When KBaFe2Cl8 (space group P-1) is calculated with r²SCAN+U+rVV10, the theoretical whole band gap of the insulating spin is 5.48 eV.
When Cl substituting for S in CsAcS2 (space group R-3m) (1 in 14) is calculated with r2SCAN meta-GGA (remark: doubtful), the net spin moment of the cell is 0.000 μB and the largest spin moment on one atom is 0.000 μB.